Calculated properties

tetragonal PdAuAl2 [#123] / DFT-LDA / formation energy: -0.63 eV/atom
orthorhombic In4GaScAs6 [#25] / r2SCAN meta-GGA / formation energy: -0.50 eV/atom
cubic CuAlCr4Se8 [#216] / r2SCAN meta-GGA / formation energy: -0.84 eV/atom
trigonal Cu3Co4Ge2 [#164] / MACE-MPA-0 (machine-learned potential) / formation energy: -0.01 eV/atom
hexagonal Hf4InAl [#187] / HSE06 hybrid DFT / formation energy: -0.21 eV/atom
ScTaFe4 [F-43m] / r2SCAN meta-GGA / formation energy: -0.12 eV/atom
monoclinic Ca3Ag2F8 [#10] / r2SCAN meta-GGA / formation energy: -3.19 eV/atom
monoclinic KTlAs2 [#6] / r2SCAN+rVV10 / formation energy: -0.29 eV/atom